r²SCAN+rVV10 predicts that Al<sub>0.51</sub>Ca<sub>0.49</sub>O<sub>1.25</sub> glass (remark: a learned potential made the glass) has a density ρ of 2.93 g/cc.